Calculations on monoclinic Nb<sub>6</sub>Mo<sub>3</sub>Ru (P2<sub>1</sub>/m, No. 11) with r2SCAN+rVV10 yield a middle principal plasma frequency normalised by the highest of 0.95, a solar absorptance of a flat surface of 32 %, a visible light transmission (VLT) at 200 nm film thickness of 0.00 %, a localised surface plasmon Q factor (−ε<sub>1</sub>/ε<sub>2</sub>) for 555 nm light of 0.11, an optical reflectivity at a wavelength of 555 nm of 59 % and a difference in reflectivity between polarization directions at a wavelength of 555 nm of 2 points.